crystal	symmetry	functional	remark	magnetic moment [μB/formula unit]
Al1 Cd1 In1 Te4	I$\bar{4}$	HSE06+D3	-	0.00
Ge1 Nd1 Re1	P4/nmm	PBEsol	another spin order may be lower	3.43